formula & space group & system & functional & remark & result \\
\hline
Ta$_{2}$MgBa$_{3}$O$_{9}$ & P$\bar{3}$m1 & (01$\bar{1}$2) slab, a half layer of O termination above BaTaO & r²SCAN & - & surface energy 1.0 J/m2 \\
Cr$_{2}$BaP$_{2}$ & I4/mmm & - & r²SCAN & - & elastic constant (C11) 110 GPa; elastic constant (C12) 25.3 GPa; elastic constant (C13) 45.9 GPa; elastic constant (C33) 95.5 GPa; elastic constant (C44) 43.5 GPa; elastic constant (C66) 41.2 GPa \\
orthorhombic V$_{2}$MoO$_{8}$ (010)/rhombohedral Al$_{2}$O$_{3}$ (0001) interface & - & - & r²SCAN+rVV10 with HSE06 band edges & - & valence offset (film less substrate) -0.739 eV; conduction offset (film less substrate) -6.99 eV \\
Cd$_{2}$Hg$_{2}$Se$_{3}$Te & P$\bar{4}$m2 & - & PET-OMat-S (machine-learned potential) & - & lowest optical phonon at the zone centre (negative if imaginary) 18.39 cm⁻¹ \\
TiMn$_{2}$S$_{4}$ & C2/m & - & r²SCAN & - & distance to the next valence band of its spin 0.10 eV \\
In$_{2}$Co & I4/mcm & - & GGA-PBEsol & - & lowest optical phonon at the zone centre (negative if imaginary) 42.91 cm⁻¹; resistivity from phonons at 300 K (in the basal plane) 9.152 μΩ cm; resistivity from phonons at 300 K (along c) 19.09 μΩ cm; electron-phonon coupling constant λ 0.331; electrons' mean free path at 300 K 10.72 nm \\
AgHgSbSe2 & P21/m & - & r²SCAN+rVV10 with the gap of HSE06, with independent particles & - & film's extinction coefficient k at 248 nm 1.95; film's refractive index n at 248 nm 1.69 \\
CuAl2-type FeGe$_{2}$ & - & - & rVV10 & doubtful: the average over energy may be far from the value at the Fermi level itself, and can even change the other way & density of states within about 0.2 eV of the Fermi level 0.483 states/eV per atom \\